Calculations on conduction electrons in orthorhombic Ba2SrO3 in Immm, no. 71 with HSE06 with spin–orbit coupling yield a thermopower at 600 K for a doping level of 1e+18 cm⁻³ of -586 μV K⁻¹, a thermopower at 600 K for a doping level of 1e+19 cm⁻³ of -390 μV K⁻¹, a thermopower at 600 K for a doping level of 1e+20 cm⁻³ of -208 μV K⁻¹ and a thermopower at 600 K for a doping level of 1e+21 cm⁻³ of -67 μV K⁻¹.